Computed values

[r²SCAN] CoHfIn5 in P4/mmm, No. 123: reflectance (450 nm) = 58 %, reflectance (550 nm) = 57 %, reflectance (633 nm) = 51 %, reflectance (650 nm) = 51 %
[r²SCAN+rVV10] Y8Sn3BiTe4 in R-3m: reflectance (450 nm) = 35 %, reflectance (550 nm) = 38 %, reflectance (633 nm) = 39 %, reflectance (650 nm) = 39 %
[PET-OMAD-S (machine-learned potential)] SrInSn4 in Immm: shear modulus (Hill average) = 17.63 GPa, Young's modulus (Hill average) = 46.00 GPa, Poisson's ratio (Hill average) = 0.305, longitudinal speed of sound in a polycrystal = 3.070 km/s, transverse speed of sound in a polycrystal = 1.627 km/s, elastic Debye temperature = 178.0 K
[r²SCAN] NiZn2Zr in Cmcm, No. 63: absorption of a small sphere in water (400 to 700 nm) = 15 μm²/μm³, absorption of a small sphere in water (700 to 1350 nm) = 5.4 μm²/μm³